Computed values

α-germanium monoselenide (Pnma, #62), temperature: 900, bands: hse06, doping: 20; Boltzmann transport at a constant relaxation time (r2SCAN's bands fitted to HSE06's, with spin-orbit coupling); Seebeck coefficient with 10²⁰ holes per cm³ at 900 K from the bands alone: 300 μV/K; conductivity mass with 10²⁰ holes per cm³ at 900 K: 0.90 mₑ; complexity factor with 10²⁰ holes per cm³ at 900 K: 2.3; peak power factor with holes at 900 K for 10 fs: 49.8 μW/(cm K²); peak power factor with holes at 900 K for 10 fs along the best axis: 73.2 μW/(cm K²); ratio of the best axis's peak power factor with holes at 900 K to the worst axis's at that doping: 2.1